At the PET-OMat-S (machine-learned potential) level, Co10CuRu (space group Cm) shows a volume of the conventional unit cell of 267.7 Å³, a number of atoms in the cell of 24 and a volume per atom of 11.15 Å³.
At the r²SCAN level, Sc$_4$Se$_2$S (space group Cmmm) shows a volume of the conventional unit cell (14 atoms) of 296.4 Å³ and a volume per atom of 21.17 Å³.
At the PET-OMAD-S (machine-learned potential) level, MoWN$_2$ (space group P$\bar{3}$m1) shows a volume of the conventional unit cell (4 atoms) of 39.54 Å³ and a volume per atom of 9.884 Å³.
According to r²SCAN, BiHg$_2$La (space group P4/mmm) has a volume of the conventional unit cell of 113.9 Å³ and a number of formula units Z of 1.
At the r²SCAN level, Mn2Co4AlGe (space group P4/mmm) shows a volume of the conventional unit cell of 91.28 Å³ and a number of atoms in the cell of 8.
According to rVV10, Nb$_2$PdS$_4$Se$_2$ (space group C2/m) has a volume of the conventional unit cell (Z = 2) of 376.2 Å³.
At the r²SCAN level, CsCl-type AlGd (space group Pm$\bar{3}$m) shows a volume of the conventional unit cell (Z = 1) of 48.00 Å³ and a volume per atom of 24.00 Å³.
According to GGA-PBE, Y3ScMg4 (space group Im-3m) has a volume of the conventional unit cell of 423.9 Å³ and a number of atoms in the cell of 16.
According to DFT-LDA, EuGe2-type calcium disilicide (space group P$\bar{3}$m1) has a volume of the conventional unit cell (Z = 1) of 60.77 Å³.
At the MACE-MPA-0+D3(BJ) (machine-learned potential) level, SnMg$_2$SiN$_4$ (space group I$\bar{4}$) shows a volume of the conventional unit cell (16 atoms) of 196.8 Å³.
According to r2SCAN+rVV10, RhGeTe (space group Pbca) has a volume of the conventional unit cell (Z = 8) of 471.1 Å³ and a volume per atom of 19.63 Å³.
According to r²SCAN, IrFe$_3$ (space group P6$_3$/mmc) has a volume of the conventional unit cell of 88.29 Å³ and a number of formula units Z of 2.
According to r²SCAN, IrBa$_6$O (space group P$\bar{3}$1m) has a volume of the conventional unit cell (8 atoms) of 386.8 Å³.
At the r2SCAN+U+rVV10 level, TiMgTlCl$_6$ (space group Cc) shows a volume of the conventional unit cell of 985.0 Å³ and a number of formula units Z of 4.
According to DFT-LDA, CoN (cobalt mononitride) (space group F$\bar{4}$3m) has a volume of the conventional unit cell (8 atoms) of 72.30 Å³.
According to PET-MAD-S 1.6 (machine-learned potential), Sc$_2$LaS$_4$I (space group P4/mmm) has a volume of the conventional unit cell (Z = 1) of 248.1 Å³.